crystal  symmetry  theory  real relative permittivity (n² − k²) at 633 nm  dielectric loss factor ε″ at 633 nm wavelength
SbTeSe4  P2/m  r²SCAN+rVV10  25  11
Zn3IrNi4  Pmma  r²SCAN  -11  23
MnTiP  P-62m  r²SCAN  1.3  23
Mg3Ca2  P4/mmm  r²SCAN  -12  8.2